Simulation summary

* Mg3PdAl3Ge2 in P-62m: DFT-r2SCAN (remark: metallic, and in good metals electrons carry most of the heat) κ_el at room temperature from the Wiedemann–Franz relation 57 W m-1 K-1, ratio of bulk modulus to shear modulus 1.83, longitudinal acoustic velocity 5.84 km s⁻¹, transverse speed of sound 3.28 km s⁻¹, mean sound velocity v_m 3.65 km s⁻¹, Debye temperature (Θ_D) 419 K, minimum lattice contribution to the thermal conductivity 1.0 W m-1 K-1
* PbS (110) [Fm-3m]/LiB3O5 (100) [Pna21] heterostructure: r2SCAN+rVV10 with HSE06 band edges band offset VBM(PbS) − VBM(LiB3O5) 4.91 eV